Simulation summary

Task: estimate the r2SCAN result for MgWB4 (Immm, no. 71).
Answer: W 5d electron count per atom (filled states) 4.9, centroid of the occupied W 5d PDOS (EF = 0) -4.10 eV, B 2p electron count per atom (filled states) 2.7 and centroid of the occupied B 2p PDOS (EF = 0) -5.59 eV

Task: estimate the r2SCAN result for LuSi in contact with Si(001), with interfacial Er.
Answer: interfacial energy per unit area (γ_int) 0.76 J m-2

Q: What does r2SCAN give for a neutral Fe vacancy defect in MnFeGe (P-3m1, no. 164) (Fe-rich)?
A: The defect formation energy without geometry optimisation is 0.00 eV and the total magnetic moment change ΔM is -1.9 Bohr magnetons.

Task: estimate the r2SCAN result for Zr2Zn15Al2 (R-3m).
Answer: Re(ε) at 633 nm 5.6 and Im(ε) at 633 nm 30

Task: estimate the LDA result for the (100) surface of Cs2CaCl2I2 (I4/mmm, no. 139) (13.5 Å film) (remark: doubtful: it includes the strain energy of another functional's geometry).
Answer: specific surface energy 0.25 J m-2

Task: estimate the r2SCAN+U result for ZnMnTi2O6 (R3, no. 146) (at 300 K).
Answer: median phonon mean free path for heat conduction 34 nm, median vg (heat carriers) 3.8 km/s and median relaxation time τ of the heat carriers 6.9 ps

Task: estimate the r2SCAN+rVV10 with HSE06 band edges result for a Zn vacancy defect in ordered Mg0.5Zn0.5Se (Cm, no. 8) (site 2a at 0.75 0 0.25, in the growth that favours it most).
Answer: defect formation energy of the +2 charge state for EF at the valence band edge 1.54 eV, defect formation energy of the 0 charge state for EF at the valence band edge 2.69 eV, defect formation energy of the -1 charge state for EF at the valence band edge 3.00 eV and defect formation energy of the -2 charge state for EF at the valence band edge 4.61 eV

Task: estimate the r2SCAN result for Ca2MgAsP (Cmc21, no. 36) (remark: signs depend on the cell's orientation).
Answer: piezoelectric stress coefficient e15 0.07 C/m2, piezoelectric stress coefficient e24 -0.23 C/m2, piezoelectric stress coefficient e31 0.21 C/m2, piezoelectric stress coefficient e32 -0.32 C/m2 and piezoelectric stress coefficient e33 0.25 C/m2

Task: estimate the r2SCAN+rVV10 result for Rb2NaScBi2 (Ibam, no. 72).
Answer: average atomic basin volume of rubidium from Bader analysis 33.8 Å³, average atomic basin volume of sodium from Bader analysis 11.1 Å³, average atomic basin volume of scandium from Bader analysis 14.8 Å³ and average atomic basin volume of bismuth from Bader analysis 66.7 Å³

Q: What does r2SCAN+D3(BJ) give for WTiMo2S8 (P-6m2)?
A: The mean density of states in a window of roughly ±0.4 eV centred on EF is 0.140 states/eV per atom.

Q: What does r2SCAN give for Sc4AsS3 (Cmmm, no. 65)?
A: The S 3p electron count per atom (filled states) is 4.8 and the centroid of the occupied S 3p PDOS (EF = 0) is -5.58 eV.

Task: estimate the r2SCAN result for YCuMgSe3 (P21/m, no. 11) (at 300 K).
Answer: force from third-order IFCs as % of that from second-order IFCs at classical thermal displacements 21, four-phonon percentage of the total scattering rate of heat-carrying phonons 9 and 100 × κC/(κP + κC) 14